DFT results

formula; space group; system; theory; remark; result
GaAl3P4; P-43m; Ga vacancy; DFT-HSE06; -; "no-phonon line energy for hole trapping by the defect in charge state -2 1.25 eV; relaxation energy E_rel (hole capture, initial charge -2) 0.26 eV; average phonon energy for hole capture in charge state -2 31 meV; lower-bound Huang-Rhys factor for capture of a hole by the defect with charge -2 8.3; classical activation barrier to radiationless hole capture at a centre of charge -2 0.95 eV; luminescence band maximum for radiative capture of a hole by the defect with charge -2 0.99 eV"
orthorhombic BiMgGaS4; Imma; -; DFT-r2SCAN; -; bulk elastic modulus 73 GPa
tetragonal Mn3Rh4Sn; I4/mmm; -; DFT-r2SCAN; -; computed energy gap including spin-orbit interaction 0.00 eV
tetragonal ZrTa4Mo5; P4/mmm; -; DFT-r2SCAN; -; "nearest-neighbour bond length d(Ta–Mo) 2.77 Å; nearest-neighbour bond length d(Zr–Mo) 2.88 Å"
Pt3P4; P1; -; r²SCAN+rVV10; -; "density 10.67 g cm⁻³; decomposition energy ΔE_d (compound minus competing phases) 75 meV/atom; cohesive energy (E_coh) 5.28 eV atom⁻¹; Fermi-level density of states 0.22 per eV per atom"
monoclinic Sr8MgCu2; C2/m; -; DFT-r2SCAN; -; "average QTAIM atomic volume of Sr 32.3 Å^3; average QTAIM atomic volume of Mg 79.5 Å^3; average QTAIM atomic volume of Cu 58.2 Å^3"
orthorhombic Sc2Ir5Sn; Pbam; -; DFT-r2SCAN; metallic, and in good metals electrons carry most of the heat; "K/μ 1.99; compressional wave velocity 4.97 km s⁻¹; v_t 2.73 km s⁻¹; mean sound speed 3.04 km s⁻¹; θ_D 361 K; minimum lattice contribution to the thermal conductivity 0.92 W/(m·K)"
tetragonal CaYRh; I4mm; -; r²SCAN+rVV10; -; "reflectivity at 450 nm 41 %; reflectivity at 550 nm 49 %; reflectivity at 633 nm 58 %; reflectivity at 650 nm 59 %"
triclinic C11H6ClN4O3Re; P-1; -; r²SCAN+rVV10; -; effective hole mass along a direction 4 degrees from the crystallographic b axis 45 m0
Zn3MnO4; Pmn21; -; r²SCAN+U; -; "K/μ 3.91; compressional wave velocity 5.96 km s⁻¹; v_t 2.60 km s⁻¹; mean sound speed 2.94 km s⁻¹; θ_D 380 K; minimum lattice contribution to the thermal conductivity 1.2 W/(m·K)"
cubic Ni9S8; Fm-3m; -; DFT-r2SCAN; -; "ħω_p (intraband, unscreened) 2.91 eV; energy of the lowest plasmon mode 3.84 eV; transparency bandwidth above the plasmon resonance 0.00 eV; plasmonic quality factor −ε_1/ε_2 at 633 nm 0.04; solar energy absorption of an opaque layer 43 %; daylight transmittance of a 10 nm film 29 %"
skutterudite CoAs3; Im-3; interstitial Cl; a hydrogen-like model (on r²SCAN's band mass); a hydrogen-like estimate; "acceptor ionisation energy (E_A − E_V) 0.00 eV; deepest defect energy level (above the VBM or below the CBM, whichever is closer) 0.00 eV"